r2SCAN meta-GGA gives SrCuZrS$_3$ (Cmcm, orthorhombic) a total spin moment per formula unit of 0.46 μB.
r2SCAN meta-GGA gives Sr2SnO4 (Cmce) a total spin moment per formula unit of 0.00 μB.
r2SCAN meta-GGA gives ThZr3Pt4 (Pmc21) a total spin moment per formula unit of 0.00 μB.
r2SCAN meta-GGA gives YZn$_2$SbO$_6$ (R3, rhombohedral) a total spin moment per formula unit of 0.00 μB.
r2SCAN meta-GGA predicts that CaIn$_2$O$_4$ (Pnma, orthorhombic) has a total spin moment per formula unit of 0.00 μB.
r2SCAN meta-GGA gives Y$_2$CoPt$_3$Si$_4$ (P$\bar{4}$m2, tetragonal) a total spin moment per formula unit of 0.00 μB.
r²SCAN+rVV10 predicts that Bi2AsS2 (C2/m) has a total spin moment per formula unit of 0.00 μB.
GGA-PBEsol gives Y2ErAuZn2 (P-3m1) (remark: another spin order may be lower) a total spin moment per formula unit of 2.38 μB.